monoclinic ZrO2 (P21/c), strontium–calcium defect pair (Sr_{Zr}–Ca_{Zr}) | HSE (remark: the host may rearrange around Ca_Zr–Sr_Zr(0)) | net magnetic moment of the defect with charge 0 0 μ_B
w-AlN, lithium–carbon defect pair (Li_{Al}–C_{N}) | HSE (remark: C_N–Li_Al(+4) can rearrange into a lower defect; C_N–Li_Al(+4) may not be converged; C_N–Li_Al can rearrange into a lower defect) | net magnetic moment of the defect with charge +4 1 μ_B